Cu(111) on YPO4(100) (zircon structure) by r2SCAN+rVV10 (remark: this method failed a lab check: a work of adhesion's change between two substrates) => ideal work of separation (W<sub>sep</sub>) 0.740 J m⁻², min(W<sub>sep</sub>, 2γ_metal) 0.744 J m⁻², Young's contact angle 127 °
I4/mmm In(101) on Fd-3m Ti2C(110) by r2SCAN+rVV10 => separation work 3.38 J m⁻², smallest cross-interface atomic separation 2.91 Å, contact potential difference Φ(In) − Φ(Ti<sub>2</sub>C) 0.419 eV
Nb<sub>5</sub>N<sub>6</sub>(10-10)/Nb<sub>3</sub>Al<sub>2</sub>C(100) by r2SCAN+rVV10 => separation work 3.87 J m⁻², smallest cross-interface atomic separation 1.93 Å, contact potential difference Φ(Nb<sub>5</sub>N<sub>6</sub>) − Φ(Nb<sub>3</sub>Al<sub>2</sub>C) -0.548 eV
Lu(0001)/monoclinic ZrO<sub>2</sub>(110) by r2SCAN+rVV10 (remark: this method failed a lab check: work of separation) => separation work 2.19 J m⁻²
R-3m LaCuO2(01-12) on P-3m1 BaMg2P2(0001) by r2SCAN+rVV10 => separation work 1.11 J m⁻², smallest cross-interface atomic separation 1.96 Å, dipole potential step across the interface -0.57 eV
Pa-3 MgTe2(100) on R-3m BaSiF6(10-10) by r2SCAN+rVV10 => separation work 0.422 J m⁻², smallest cross-interface atomic separation 2.05 Å, dipole potential step across the interface 0.737 eV
P6/mmm TaB2(0001) on Fm-3m TaN(100), fit 2 by r2SCAN+rVV10 => separation work 3.89 J m⁻², smallest cross-interface atomic separation 2.22 Å, contact potential difference Φ(TaB<sub>2</sub>) − Φ(TaN) 1.83 eV
C54-structured TiSi<sub>2</sub>(010)/Ag(111) interface by r2SCAN+rVV10 => ideal work of separation (W<sub>sep</sub>) 2.11 J m⁻², min(W<sub>sep</sub>, 2γ_metal) 2.11 J m⁻², Young's contact angle 45 °, interlayer distance at the interface 1.78 Å
graphite-structured C(0001)/Ba(110) interface by r2SCAN+rVV10 (remark: this method failed its lab check) => ideal work of separation (W<sub>sep</sub>) 0.96 J m⁻², min(W<sub>sep</sub>, 2γ_metal) 0.80 J m⁻², Young's contact angle 0 °
As(0001)/KF(100) by r2SCAN+rVV10 (remark: this method failed a lab check: work of separation) => separation work 0.186 J m⁻²
cubic LaAlO<sub>3</sub>(110)/ZnGeP<sub>2</sub>(110) by r2SCAN+rVV10 => separation work 1.48 J m⁻², smallest cross-interface atomic separation 1.89 Å, dipole potential step across the interface -1.79 eV
Bi<sub>2</sub>Ti<sub>4</sub>O<sub>11</sub>(201)/PbS(110) by r2SCAN+rVV10 => separation work 0.472 J m⁻², smallest cross-interface atomic separation 2.39 Å, dipole potential step across the interface 0.479 eV